Computed values

trigonal C₂MoV (space group P3̄m1)
functional: DFT (PBEsol)
conventional cell volume (4 atoms): 38.84 Å³

hcp Pd (space group P63/mmc)
functional: DFT (PBE)
volume of the unit cell: 30.76 Å³
number of atoms in the cell: 2

monoclinic O₅PTa (space group C2/c)
functional: MACE-MPA-0 (machine-learned potential)
cell volume (Z = 4): 377.8 Å³

orthorhombic CoSiTa (space group Pnma)
functional: PET-OMat-S (machine-learned potential)
unit cell volume: 159.9 Å³
number of formula units Z: 4

Ge7C (space group P-43m)
functional: SevenNet-l3i5 (machine-learned potential)
volume of the unit cell: 168.0 Å³
number of atoms in the cell: 8

orthorhombic SnTaTi₂ (space group Cmcm)
functional: r2SCAN meta-GGA
unit-cell volume (Z = 4): 286.2 Å³
volume per atom: 17.89 Å³

B1 LaP
functional: PBE+D3
unit-cell volume: 217.9 Å³
number of formula units Z: 4

tetragonal CuF₄Mn (space group I4/mcm)
functional: r2SCAN+U
unit cell volume: 270.2 Å³
number of formula units Z: 4

rhombohedral AgBa₂FO₂ (space group R3̄m)
functional: PET-OMAD-S (machine-learned potential)
volume of the conventional unit cell (hexagonal axes, Z = 3): 400.1 Å³
volume per atom: 22.23 Å³

triclinic C₁₁F₂₄Ge (space group P1)
functional: rev-vdW-DF2
conventional cell volume (36 atoms): 501.1 Å³

cubic CaO₃Ti (space group Pm3̄m)
functional: SOGGA
conventional cell volume: 56.57 Å³
number of formula units Z: 1

trigonal O₂SrZn (space group P3₁21)
functional: r2SCAN meta-GGA
unit cell volume: 182.1 Å³
number of formula units Z: 3
volume per atom: 15.18 Å³